## WPt$_8$Zn$_2$ (C2/m)
r2SCAN results
R at λ = 450 nm: 64 %
R at λ = 550 nm: 65 %
R at λ = 633 nm: 64 %
R at λ = 650 nm: 64 %

## Y$_3$NiAl$_3$Ge$_2$ (P-62m)
r2SCAN results
resistivity ρ at 300 K: 46 μΩ cm

## Ti$_5$BSb$_3$ (P6$_3$/mcm)
PBEsol results
net magnetic moment μ: 0.0 Bohr magnetons per atom

## Sc$_3$Ir (Pnma)
r2SCAN results
interband part of Im ε(ω) at a photon energy of 0.5 eV: 62
interband part of Im ε(ω) at a photon energy of 0.75 eV: 41
interband part of Im ε(ω) at a photon energy of 1 eV: 31
interband part of Im ε(ω) at a photon energy of 1.25 eV: 22
interband part of Im ε(ω) at a photon energy of 1.5 eV: 21
interband part of Im ε(ω) at a photon energy of 2 eV: 18